Computed values

[r2SCAN+rVV10] Al1 Cu2 Hg1 S4 (space group I-42m): area fraction of {001} facets in the Wulff shape = 9.7 %